First-principles data

Compound & Symmetry & Case & Method & Result \\
\hline
Co2 In3 Y2 & C2/m & - & DFT-r2SCAN & largest spin moment within a sphere 1.54 μB \\
Ac1 B4 O12 V3 & R3 & - & r2SCAN + SOC & spin magnetisation 0.33 T \\
Rb4InHf2ZrSbO12 & P3m1 & - & DFT-r2SCAN & volume 14.3 Å³/atom \\
B5 F3 O7 Sn1 & Cmc2$_1$ & - & DFT-r2SCAN & strongest Raman line 167 cm-1; strongest Raman line percent of area 18; strongest Raman line efficiency 21 ×10⁻⁹ per cm per sr; total Raman efficiency 110 ×10⁻⁹ per cm per sr; mean electronic permittivity 2.75 \\
O8 Sr2 Te3 & C2/c & - & r2SCAN shifted to the HSE06 gap & onset of direct absorption at 1 per μm 5.03 eV; calculated onset above band gap 0.00 eV; onset of direct absorption at 10 per μm 5.30 eV; direct absorption at 589 nm 0.00 per μm; efficiency of an ideal solar cell 0.5 μm thick by direct absorption 0.0 % \\
Al4 As4 Se1 Zn1 & R3m & p-type conduction & HSE06 + SOC & Seebeck coefficient at 600 K (doping 1e+18 per cm³) 550 μV/K; Seebeck coefficient at 600 K (doping 1e+19 per cm³) 355 μV/K; Seebeck coefficient at 600 K (doping 1e+20 per cm³) 183 μV/K; Seebeck coefficient at 600 K (doping 1e+21 per cm³) 78 μV/K \\
MgSe2 & R-3m & - & PET-OMat-S (machine-learned potential) & lowest optical phonon at the zone centre (negative if imaginary) 86.61 cm⁻¹ \\
La2MgS3 & P-3m1 & - & DFT-r2SCAN & field gradient Vzz (La) -3.87 ×10²¹ V/m²; field gradient's asymmetry (La) 0.00; quadrupole coupling size (La) 19.3 MHz; highest NQR line (La) 4.13 MHz; field gradient Vzz (Mg) 0.32 ×10²¹ V/m²; field gradient's asymmetry (Mg) 0.00 \\
C4 Rh1 Sc3 & Immm & - & DFT-r2SCAN & bulk modulus 190 GPa \\
Rb2TlI3 & Immm & -0.75% biaxial strain in the (001) plane & DFT-PBEsol & energy relative to the unstrained cell 0.378 meV/atom; mean in-plane stress, positive in tension -0.169 GPa \\
Hf1 S8 Ta1 V2 & P2/m & 2D sheet, 2-layer stack & rev-vdW-DF2 & density of states within about 0.2 eV of the Fermi level 0.516 states/eV per atom; spin polarisation near the Fermi level 45.48 %; largest spin moment on one atom 1.070 μB \\
RbIn4I5 & I4/m & - & DFT-r2SCAN & hole mass (harmonic mean over directions) 0.527 m_e \\
Cr1 K2 Rh2 S6 & C2/m & - & DFT-r2SCAN & formation energy -0.93 eV/atom \\
ordered Mg$_{0.75}$Cd$_{0.25}$O & Imm2 & with the lattice vectors of Mg$_3$ZnO$_4$ & HSE06+BSE & binding energy of the lowest direct exciton 0.524 eV; refractive index at 589 nm with excitons 1.869 \\
Mg3 Mo1 O6 & R3 & conduction-band electrons & r2SCAN + SOC & Seebeck coefficient at 300 K (doping 1e+18 per cm³) -730 μV/K; Seebeck coefficient at 300 K (doping 1e+19 per cm³) -531 μV/K; Seebeck coefficient at 300 K (doping 1e+20 per cm³) -335 μV/K; Seebeck coefficient at 300 K (doping 1e+21 per cm³) -154 μV/K \\
Ge3 O12 Sb4 & I$\bar{4}$3d & conduction-band electrons & HSE06 + SOC & Seebeck coefficient at 600 K (doping 1e+18 per cm³) -745 μV/K; Seebeck coefficient at 600 K (doping 1e+19 per cm³) -546 μV/K; Seebeck coefficient at 600 K (doping 1e+20 per cm³) -348 μV/K; Seebeck coefficient at 600 K (doping 1e+21 per cm³) -150 μV/K \\